Th5Pb4 (space group P63/mcm), Bi substituting for Pb (8-fold site), 1 in 16
functional: HSE06
density of states within about 0.4 eV of the Fermi level: 0.573 states/eV per atom